## trigonal ordered YPt₂Ga₀.₅Al₀.₅ in P3̄m1, trigonal
r2SCAN meta-GGA results
electron occupation of the 4p subshell per gallium atom: 2.2
gallium 4p band centre (filled states only, Fermi level at zero): -3.70 eV
electron occupation of the 3p subshell per aluminum atom: 2.1
aluminum 3p band centre (filled states only, Fermi level at zero): -3.67 eV